* Co1 Cu1 (Pm-3m, cubic): AM05 (remark: another spin order may be lower) net moment per formula unit 1.5 μB
* La4 Sn3 (I-43d, cubic): HSE06 magnetic moment 0.00 μB per formula unit
* Fe3 Ni3 O8 (R-3m, rhombohedral): r2SCAN magnetic moment 0.00 μB/formula unit
* Li2Ni2TiO5 (P-1): r2SCAN+U (remark: the magnetic order is undecided) magnetic moment per formula unit 2.0 μB
* Cr1 O1 (P4<sub>2</sub>/mmc, tetragonal): r2SCAN net moment per formula unit 0.00 μB
* Al1 C2 Li1 N4 (R-3m, rhombohedral): r2SCAN magnetic moment per formula unit 0.00 μB
* Fe6 Mo1 Ti2 (P6<sub>3</sub>/mmc, hexagonal): r2SCAN net magnetic moment 12.71 μB per formula unit
* Cu1 In2 O4 (Fd-3m, cubic): HSEsol (remark: another spin order may be lower) total spin moment per formula unit 1.00 μB
* CeAuGe (P63mc): r2SCAN (remark: other calculations of this phase find no net moment) magnetic moment 1.00 μB/formula unit
* Au1 Mn2 N1 (R-3m, rhombohedral): HSE06 (remark: another spin order may be lower) magnetic moment 6.66 μB/formula unit
* Ba6 Cs1 O21 Zr7 (P2/m, monoclinic): r2SCAN (remark: the magnetic order is undecided) magnetic moment 0.96 μB/formula unit
* Fe2ReN3 (P-6m2): r2SCAN magnetic moment 0.00 μB/formula unit
* Co1 Pt2 Sc1 (P4/mmm, tetragonal): PBEsol+SOC (remark: other calculations of this phase find no net moment) total magnetization 1.55 μB per formula unit
* Cr1 Ga3 Mg2 (Amm2, orthorhombic): r2SCAN magnetic moment per formula unit 0.00 μB
* O2 Te1 (P-3m1, trigonal): r2SCAN total spin moment 0.00 μB/formula unit
* Cu1 O6 Sr1 Te1 (P312, trigonal): PBEsol (remark: other calculations of this phase find no net moment) magnetic moment per formula unit 0.99 μB
* Fe1 O4 Sb1 (I4<sub>1</sub>md, tetragonal): PBEsol magnetic moment 0.00 μB/formula unit
* LiVRuSi (P4/nmm): r2SCAN magnetic moment 0.00 μB/formula unit
* Ba1 Cu4 Fe1 La4 O13 (P4/m, tetragonal): r2SCAN magnetic moment per formula unit 0.00 μB
* O8 Sr1 V3 (P2<sub>1</sub>/m, monoclinic): HLE16 (remark: another spin order may be lower) total magnetization 1.00 μB per formula unit
* cubic LaNiO<sub>3</sub>: r2SCAN+U total spin moment per formula unit 1.0 μB
* Ag1 As2 Ba2 Li1 (P-6m2, hexagonal): PBE total magnetic moment per formula unit 0.00 μB
* Ca2Cu3O5 (Cmmm): r2SCAN+U total magnetic moment 0.00 μB/formula unit
* Br2 O1 Sr1 (R3m, rhombohedral): r2SCAN magnetic moment 0.00 μB/formula unit
* Mn6AlSi (P4/mmm): r2SCAN total spin moment 3.03 μB per formula unit
* Co1 Ir1 (I4<sub>1</sub>/amd, tetragonal): TM magnetic moment 1.00 μB/formula unit
* Co1 Ga1 Mo4 S3 Se5 (Cm, monoclinic): HSE06 (remark: another spin order may be lower) magnetic moment per formula unit 2.00 μB
* AsOBr (P21): r2SCAN+rVV10 magnetic moment 0.00 μB per formula unit
* As2 Si1 Zn1 (C222, orthorhombic): r2SCAN total magnetic moment per formula unit 0.00 μB
* Ba1 Hg1 Na2 Sb2 (P3m1, trigonal): r2SCAN total magnetic moment per formula unit 0.00 μB
* Hf2 O8 V1 Zr1 (Pmm2, orthorhombic): revTPSS (remark: another spin order may be lower) net magnetic moment 1.00 μB/formula unit
* Co3Pt5 (P4/mmm): BEEF-vdW magnetic moment 7.75 μB per formula unit